DFT results

Crystal & Space group & Method & Result \\
\hline
CsYZnTe$_{3}$ & Cmcm, orthorhombic & r2SCAN+rVV10 & volume of the unit cell 853.7 Å³; number of formula units Z 4; volume per atom 35.57 Å³ \\
Cd$_{5}$S$_{4}$Se & I$\bar{4}$, tetragonal & r2SCAN & volume of the unit cell 522.2 Å³; number of formula units Z 2; volume per atom 26.11 Å³ \\
PdAu$_{5}$Ag$_{4}$ & Cmmm, orthorhombic & PET-OMat-S (machine-learned potential) & volume of the unit cell 350.5 Å³; number of formula units Z 2 \\
Ga$_{4}$GeSb$_{2}$Se & I$\bar{4}$2m, tetragonal & r2SCAN & volume of the unit cell (Z = 2) 421.6 Å³ \\
Ca$_{3}$Ga$_{3}$Ge$_{2}$SbO$_{14}$ & P321, trigonal & r2SCAN & volume of the unit cell (23 atoms) 292.6 Å³ \\
NiCuTe & F$\bar{4}$3m, cubic & PBEsol & volume of the unit cell 193.5 Å³; number of formula units Z 4 \\
HoMn4In4Sn2 & I-42m & PBE & volume of the unit cell (22 atoms) 463.1 Å³; volume per atom 21.05 Å³ \\
Cu$_{4}$Au$_{3}$Al$_{2}$ & P$\bar{1}$, triclinic & r2SCAN & volume of the unit cell 127.1 Å³; number of formula units Z 1 \\
Li$_{5}$MgZnAs$_{3}$ & P6$_{3}$mc, hexagonal & r2SCAN & volume of the unit cell (20 atoms) 348.8 Å³; volume per atom 17.44 Å³ \\
Ca$_{3}$PtAl$_{3}$Sn$_{2}$ & P$\bar{6}$2m, hexagonal & PBEsol & volume of the unit cell (9 atoms) 197.9 Å³ \\
rock-salt potassium fluoride & - & PBE & volume of the unit cell (8 atoms) 158.8 Å³ \\
Al$_{10}$Ge$_{2}$O$_{19}$ & P1, triclinic & r2SCAN & volume of the unit cell (Z = 1) 354.3 Å³; volume per atom 11.43 Å³ \\